Simulation summary

formula & space group & functional & lowest optical phonon at the zone centre (negative if imaginary) [cm⁻¹] & mean electronic relative permittivity & long-wavelength refractive index (mean over directions) \\
\hline
InLi$_{5}$O$_{4}$ & C2/m & DFT (PBEsol) & 131.5 & 3.551 & 1.885 \\